Computed values

With r2SCAN, we obtain for InNi₄Mg₃ in P4/mmm a reflectivity for light of wavelength 450 nm of 40 %, a reflectivity for light of wavelength 550 nm of 47 %, a reflectivity for light of wavelength 633 nm of 58 % and a reflectivity for light of wavelength 650 nm of 59 %.
With r2SCAN, we obtain for Pt₃HfY₂Si₄ in P4̄m2 a reflectivity for light of wavelength 450 nm of 46 %, a reflectivity for light of wavelength 550 nm of 52 %, a reflectivity for light of wavelength 633 nm of 49 % and a reflectivity for light of wavelength 650 nm of 49 %.
With r2SCAN, we obtain for Pt₂Hf₃Si₃ in Cmcm a reflectivity for light of wavelength 450 nm of 47 %, a reflectivity for light of wavelength 550 nm of 47 %, a reflectivity for light of wavelength 633 nm of 49 % and a reflectivity for light of wavelength 650 nm of 49 %.
With r2SCAN, we obtain for Ga₅Rh₃Ca₂ in Ibam a reflectivity for light of wavelength 450 nm of 47 %, a reflectivity for light of wavelength 550 nm of 53 %, a reflectivity for light of wavelength 633 nm of 57 % and a reflectivity for light of wavelength 650 nm of 57 %.
Calculations on Sn₄RhLi in I4/mcm with r2SCAN yield a reflectivity for light of wavelength 450 nm of 59 %, a reflectivity for light of wavelength 550 nm of 60 %, a reflectivity for light of wavelength 633 nm of 63 % and a reflectivity for light of wavelength 650 nm of 63 %.
Calculations on ZnAuMgSc in F4̄3m with r2SCAN yield a reflectivity for light of wavelength 450 nm of 34 %, a reflectivity for light of wavelength 550 nm of 42 %, a reflectivity for light of wavelength 633 nm of 56 % and a reflectivity for light of wavelength 650 nm of 59 %.
With r2SCAN, we obtain for Ho5Au2Bi in I4/mcm a reflectivity for light of wavelength 450 nm of 39 %, a reflectivity for light of wavelength 550 nm of 45 %, a reflectivity for light of wavelength 633 nm of 51 % and a reflectivity for light of wavelength 650 nm of 52 %.
With r2SCAN, we obtain for PdRh₂B₂ in Cc a reflectivity for light of wavelength 450 nm of 40 %, a reflectivity for light of wavelength 550 nm of 43 %, a reflectivity for light of wavelength 633 nm of 51 % and a reflectivity for light of wavelength 650 nm of 53 %.